Computed values

When PaH3F9 (space group Cc, #9) is calculated with r2SCAN+rVV10, the average Pa Bader charge is 3.32 e, the average H Bader charge is 0.76 e and the average F Bader charge is -0.62 e. When La12Ni23Rh36Cu (space group P-6m2) is calculated with r2SCAN, the cell volume per atom is 16 Å^3/atom. When In2S3 (space group R-3c) is calculated with LDA, the heat of formation is -0.7 eV/atom. Measurements on In2S3 (I41/amd) find a formation enthalpy of -0.737 eV/atom (298 K). When MgHg3Te4 (space group P-43m, #215) is calculated with r2SCAN+rVV10, the electron DOS mass m_de is 0.042 m_0, the N_c at 300 K is 2.1e+17 cm^-3, the splitting between the lowest and second-lowest conduction bands is 1.53 eV, the hole eff. mass is 0.58 m_0, the valence band DOS mass is 1.7 m_0 and the effective density of states for holes at T = 300 K is 5.6e+19 cm^-3. When tin(II) chloride phosphate (space group Ama2, #40) is calculated with r2SCAN (remark: signs depend on the cell's orientation), the r23 is -5.24 pm/V, the r13 is -2.07 pm/V, the r51 is 1.61 pm/V, the r33 is -0.78 pm/V and the r42 is -0.06 pm/V. When Tb on Cu's site in stannite Cu2ZnSiTe4 (space group I-42m) (in the growth that favours it most) is calculated with r2SCAN+rVV10 with HSE06 band edges (remark: further charges may be stable), the formation energy for E_F in the middle of the band gap is 3.02 eV. We ran LDA on KLiIrCl6 (space group P312, #149) (remark: doubtful: it includes the strain energy of another functional's geometry) and found that its heat of formation is -1.4 eV/atom. When TlAuVCl6 (space group P1, #1) is calculated with HSE06, the calculated lowest direct bandgap is 1.81 eV and the calculated band gap with SOC is 1.59 eV. We ran r2SCAN on Ca2Ir3GaGe4 (space group P-4m2, #115) and found that its ħω_p (intraband, unscreened) is 4.52 eV, its lowest unscreened intraband plasma energy over electric-field directions is 2.83 eV, its energy of the lowest plasmon mode is 17.13 eV, its Q_LSP (−ε′/ε″) at 633 nm is 0.61, its solar absorptance α_s (opaque) is 38 % and its VLT (10 nm film) is 35 %. We ran r2SCAN with spin–orbit coupling on Fe4Si (space group I4/m, #87) and found that its magnetic polarization J (spin only) is 2.02 T. We ran r2SCAN on Y2AuO2 (space group I4/mmm, #139) and found that its average Bader volume per Y atom is 13.8 Å^3, its average Bader volume per Au atom is 35.2 Å^3 and its average Bader volume per O atom is 13.0 Å^3. When Rb2La2USe6 (space group C2/m, #12) is calculated with r2SCAN+rVV10, the m_e* at 4° from a is 34 m_0 and the electron effective mass along [010] is 50 m_0. When Y(SH)2Cl (space group P21/m, #11) is calculated with r2SCAN with spin–orbit coupling, the magnitude of the valence-band spin splitting is 0.00 meV, the valence-band spin-splitting coefficient α is 0.00 eV Å, the spin-splitting energy ΔE (CB) is 0.00 meV and the conduction-band spin-splitting coefficient α is 0.00 eV Å. When Y4Rh3Pd (space group P4/mmm, #123) is calculated with r2SCAN, the Im ε_inter at ħω = 0.5 eV is 71, the Im ε_inter at ħω = 0.75 eV is 41, the Im ε_inter at ħω = 1 eV is 28, the Im ε_inter at ħω = 1.25 eV is 21, the Im ε_inter at ħω = 1.5 eV is 15 and the Im ε_inter at ħω = 2 eV is 8.8. When CrFeB (space group Fmmm, #69) is calculated with r2SCAN, the heat of formation is -0.2 eV/atom. When TiW7 (space group P4/mmm, #123) is calculated with r2SCAN, the G-modulus is 134 GPa and the elastic modulus (E) is 347 GPa.